1. ordered Sn0.25Si0.25Ge0.5 [Fmm2]: optB88-vdW unit cell volume (16 atoms) 443.6 Å³, volume per atom 27.72 Å³
2. BaSnHfTiO6 [F-43m]: r2SCAN unit cell volume (Z = 4) 531.1 Å³, volume per atom 13.28 Å³
3. K2TaNbO6 [Imm2]: PET-OMAD-S+D3(BJ) (machine-learned potential) (remark: doubtful) conventional cell volume 249.3 Å³, number of formula units Z 2
4. AgInSb [Ima2]: LDA unit cell volume (12 atoms) 268.7 Å³
5. Zr3Ti2Cu [P4/mmm]: r2SCAN cell volume (6 atoms) 115.9 Å³, volume per atom 19.32 Å³
6. HfZr4C2N3 [Cm]: PBE unit cell volume 248.6 Å³, number of formula units Z 2
7. NbGa [Cmcm]: SevenNet-0 (machine-learned potential) cell volume V (Z = 4) 133.9 Å³
8. chalcopyrite cadmium silicon diarsenide: LDA volume of the unit cell (16 atoms) 368.3 Å³, volume per atom 23.02 Å³
9. Fe2Co2Pt5Au3 [Cm]: r2SCAN unit cell volume (Z = 2) 356.6 Å³
10. Fe8Zn [I4/mmm]: r2SCAN conventional cell volume (18 atoms) 214.7 Å³
11. C7H5F2NO [P2_1]: rVV10 volume of the unit cell 314.3 Å³, number of formula units Z 2
12. LiPtAgGa [F-43m]: PBEsol unit cell volume 237.2 Å³, number of atoms in the cell 16
13. Ba2Al2P2N [I4/mmm]: SevenNet-0 (machine-learned potential) volume of the unit cell (14 atoms) 348.8 Å³
14. InGaAlSb3 [Imm2]: PET-OMat-S (machine-learned potential) volume of the conventional unit cell 386.1 Å³, number of formula units Z 2
15. Cu4SnSiTe6 [Cm]: r2SCAN conventional cell volume 656.5 Å³, number of atoms in the cell 24, volume per atom 27.35 Å³
16. LaPt2Ga3 [Cmcm]: r2SCAN unit cell volume (Z = 4) 450.2 Å³